Simulation summary

When orthorhombic NbMoAs₂ in Imm2 (1/1 SL) is calculated with r²SCAN, the mean distance from Mo to its 6 nearest neighbours is 2.575 Å.